Calculated properties

Sr2Rh4InGe3 (P-4m2) by r²SCAN -> absolute value of the nuclear quadrupole coupling constant of indium 80.1 MHz, highest-frequency In NQR line 13.4 MHz
tetragonal ZrPd9Ga2 (P4/mmm) by r²SCAN -> absolute value of the nuclear quadrupole coupling constant of gallium 0.550 MHz, highest-frequency Ga NQR line 0.275 MHz
tetragonal Fe2RhCu (I4/mmm) by r²SCAN -> absolute value of the nuclear quadrupole coupling constant of copper 13.2 MHz, highest-frequency Cu NQR line 6.62 MHz
Y6NiIn2 (P-62m) by r²SCAN -> absolute value of the nuclear quadrupole coupling constant of indium 330 MHz, highest-frequency In NQR line 55.1 MHz